DFT results

AlZnCa (C2/m) by WC → cell volume V 250.6 Å³, number of atoms in the cell 12